{"compound": "MgC2", "space_group": "P4_2/mnm, #136", "method": "r2SCAN meta-GGA", "unit cell volume (Z = 2) [Å³]": 76.44, "volume per atom [Å³]": 12.74}
{"compound": "RaLuFe4O7", "space_group": "P1, #1", "method": "r²SCAN+U", "unit cell volume [Å³]": 181.1, "number of atoms in the cell": 13}
{"compound": "La2CuSi2", "space_group": "C2/m, #12", "method": "r2SCAN meta-GGA", "unit cell volume (Z = 4) [Å³]": 454.8}
{"compound": "cubic K2PtBr6", "method": "DFT-LDA", "unit cell volume [Å³]": 996.7, "number of formula units Z": 4}
{"compound": "W3MoSe8", "space_group": "Pm, #6", "method": "PBE+D3(BJ)", "unit cell volume [Å³]": 244.2, "number of formula units Z": 1, "volume per atom [Å³]": 20.35}
{"compound": "MgLaCuAs2", "space_group": "P3m1, #156", "method": "DFT (PBEsol)", "unit cell volume (Z = 1) [Å³]": 108.9}
{"compound": "CuS", "space_group": "P6_3mc, #186", "method": "r2SCAN meta-GGA", "unit cell volume [Å³]": 137.8, "number of atoms in the cell": 8}
{"compound": "Cs3ZnBr5", "space_group": "I4/mcm, #140", "method": "DFT (PBE)", "unit cell volume (36 atoms) [Å³]": 1512, "volume per atom [Å³]": 41.99}